crystal; space group; case; functional; remark; result
CsNaAg2I4; No. 23; -; r²SCAN+rVV10; -; "energy above hull 68 meV/atom; cohesive energy 2.65 eV/atom; density 4.57 g/cm³; formation energy with spin-orbit coupling -0.878 eV/atom"
VWSi4; C2/m; -; DFT (r2SCAN); -; "plasma frequency 3.83 eV; rms Fermi velocity 4.83 ×10⁵ m/s; resistivity times mean free path 16.8 ×10⁻¹⁶ Ω m²; lowest plasma frequency 2.91 eV; highest plasma frequency 4.32 eV; resistivity times mean free path along best axis 13.8 ×10⁻¹⁶ Ω m²"
IrAsTe; No. 31; -; DFT (r2SCAN); -; volume 20.7 Å³ per atom
Zn3In2O6; No. 11; -; DFT (r2SCAN); -; "electrons per atom (filled shells, O 2p) 5.1; band centre from the valence band top (filled shells, O 2p) -2.66 eV"
TlSbO3; No. 163; -; r²SCAN+rVV10; -; "electron mass (in the ab plane) 2.6 m_e; electron mass (along c) 0.97 m_e"
YPd6Al; No. 123; -; DFT (r2SCAN); -; formation energy -0.74 eV per atom
Al(IO3)3 (aluminum iodate); No. 173; p-type conduction; HSE06 + spin-orbit coupling; The holes are so heavy that they may hop rather than move in bands, which the calculation assumes; "Seebeck coefficient at 600 K (doping 1e+18 per cm³) 781 μV/K; Seebeck coefficient at 600 K (doping 1e+19 per cm³) 583 μV/K; Seebeck coefficient at 600 K (doping 1e+20 per cm³) 384 μV/K; Seebeck coefficient at 600 K (doping 1e+21 per cm³) 184 μV/K"
Sr2Pd6In; No. 12; -; DFT (r2SCAN); -; "nearest neighbours (Pd–In) 2.65 Å; nearest neighbours (Sr–Pd) 3.05 Å"
MgHgZn2Se4; No. 121; V_Zn center; hybrid DFT (HSE06); further charges may be stable; "transition level above valence band (+2/0) 0.42 eV; transition level below conduction band (+2/0) 1.56 eV; transition level above valence band (0/-2) 0.81 eV; transition level below conduction band (0/-2) 1.17 eV"
K contact to AlGaSb2 (001); -; -; r²SCAN with HSE06 band edges; "this method failed a lab check: a barrier's change between two contacts on one III–V crystal; this method failed a lab check: a barrier's change between two nitrides or other such compounds on Si or Ge"; "electron barrier 0.15 eV; hole barrier 0.69 eV"
Fddd Ag2SO4(011) on Pm-3m BaSnO3(110); -; -; r²SCAN+rVV10; -; "work of separation 1.40 J/m²; shortest distance across 2.30 Å; interface dipole -0.327 eV"
Fe2GaAl5; No. 65; nonmagnetic calculation; DFT (r2SCAN); -; volume 15.3 Å³ per atom
Ba3Pt4In7; No. 12; -; DFT (r2SCAN); -; states at Fermi level with spin-orbit coupling 0.42 per eV per atom
Mn3V2O8; Cmce; at 600 K; r²SCAN+U; -; "frequency below which heat is carried in 100 nm grains (50%) 69 cm-1; frequency below which heat is carried in 100 nm grains (90%) 220 cm-1"
Co5Al4Si; P4/mmm; -; HISS; -; calculated band gap 0.00 eV
La2Ru2GeSi; No. 99; 4 GPa; DFT (PBEsol); -; calculated band gap 0.00 eV
LuGaO3; No. 185; 300 K; DFT (r2SCAN); -; "cubic forces at classical thermal displacements percent of harmonic 15; four phonon percent of heat carrying phonons scattering 3; tunnelling percent of conductivity 4"
MnV5O12; No. 13; -; r²SCAN+U, with HSE06's ε∞; -; "highest vibration at Γ, with the longitudinal shift 895 cm⁻¹; largest principal refractive index 2.98"
wurtzite-stannite Ag2ZnGeS4; -; -; r²SCAN shifted to the HSE06 gap; -; "refractive index at 589 nm (along a) 2.60; refractive index at 589 nm (along b) 2.69; refractive index at 589 nm (along c) 2.70"
TiCd2; I4/mmm; no spin; r²SCAN+rVV10; -; formation energy -0.03 eV per atom
La5Ga2Al; No. 140; -; DFT (r2SCAN); -; "plasma frequency 1.83 eV; rms Fermi velocity 1.91 ×10⁵ m/s; resistivity times mean free path 31.8 ×10⁻¹⁶ Ω m²; lowest plasma frequency 1.34 eV; highest plasma frequency 2.03 eV; resistivity times mean free path along best axis 26.8 ×10⁻¹⁶ Ω m²"
Ag2BeSnTe4; No. 82; -; r²SCAN+rVV10; -; bulk modulus 49 GPa
K2Na(O2)2; Ibam; -; DFT (r2SCAN); -; "density 2.62 g/cm³; energy above competing phases -6 meV/atom; cohesive energy 3.10 eV/atom"
Ru0.5V0.5O2; No. 51; random solid solution; r²SCAN+U; -; volume 10.2 Å³ per atom
C10H10N2O3; No. 4; -; r²SCAN+rVV10; -; formation energy -0.31 eV per atom
NbWFe4; No. 186; -; DFT (r2SCAN); -; volume 13.4 Å³ per atom
Ce0.125Zr0.875O2; No. 14; random solid solution; hybrid DFT (HSE06); -; calculated band gap 3.83 eV
Cs4Bi2S5; No. 8; -; r²SCAN+rVV10; -; "nearest neighbours (Bi–S) 2.49 Å; nearest neighbours (Cs–S) 3.37 Å"
K2SiAs2; No. 72; p-type conduction; HSE06 + spin-orbit coupling; -; "Seebeck coefficient at 900 K (doping 1e+18 per cm³) 703 μV/K; Seebeck coefficient at 900 K (doping 1e+19 per cm³) 504 μV/K; Seebeck coefficient at 900 K (doping 1e+20 per cm³) 308 μV/K; Seebeck coefficient at 900 K (doping 1e+21 per cm³) 119 μV/K"
In3GaTeSeS2; Cm; -; r²SCAN+D3(BJ); -; electron effective mass 0.17 electron masses
In5Ga3N8; Pm; S substituting for N (site 7 of 8), 1 in 16; DFT (r2SCAN); -; "lattice constant a 5.977 Å; lattice constant b 3.426 Å; lattice constant c 11.29 Å; mean distance from the doped site to its 4 nearest neighbours 2.397 Å; change in volume per atom 3.882 %"
BaCuIn6; P4/mmm; -; DFT (r2SCAN); -; "shear modulus 25.2 GPa; Young's modulus 64.3 GPa; Poisson ratio 0.28; density 6.98 g/cm³; hydrostatic bulk modulus 47.8 GPa; universal anisotropy index 0.12"